DFT results

monoclinic MgZr3N in #12 was studied in r²SCAN, where its ΔEf equals -0.77 eV atom⁻¹.
orthorhombic Mo2RhNi in #47 was studied in HSE, where its ΔEf equals -0.04 eV atom⁻¹.
Within r²SCAN+rVV10, orthorhombic SrS2 in #71 is found to have a ΔEf of -1.58 eV atom⁻¹.
Within r²SCAN+rVV10, NaAc2TaS6 in R-3 is found to have a ΔEf of -1.86 eV atom⁻¹.
rhombohedral Hg2Mn3S2Te3 in #160 was studied in r²SCAN (remark: not the ground state), where its ΔEf equals -0.48 eV atom⁻¹.
monoclinic LiSrPuSe3 in #11 was studied in r²SCAN+rVV10, where its ΔEf equals -1.91 eV atom⁻¹.
Mo2WN in P63/mmc was studied in GGA-PBEsol, where its ΔEf equals -0.08 eV atom⁻¹.
tetragonal MnFe3Pt12 in #123 was studied in r²SCAN, where its ΔEf equals -0.35 eV atom⁻¹.
Within r²SCAN, CaZn2Ga3 in P6/mmm is found to have a ΔEf of -0.24 eV atom⁻¹.
Within revTPSS, HfRh3 in Pm-3m is found to have a ΔEf of -0.74 eV atom⁻¹.
Within PET-OMat-S (machine-learned potential), tetragonal RuIn3 in #136 is found to have a ΔEf of -0.15 eV atom⁻¹.
Within MS-B86bl, orthorhombic WHfTaC3 in #44 is found to have a ΔEf of -0.45 eV atom⁻¹.
cubic Pt3ZrO in #221 was studied in GGA-PBEsol, where its ΔEf equals -0.12 eV atom⁻¹.
Within RPA@r²SCAN, rhombohedral KGeP in #160 is found to have a ΔEf of -0.36 eV atom⁻¹.
Within GGA-PBEsol, SrPtP in P63/mmc is found to have a ΔEf of -1.12 eV atom⁻¹.
Within r²SCAN+rVV10, orthorhombic Ba2HfTe4 in #55 is found to have a ΔEf of -1.55 eV atom⁻¹.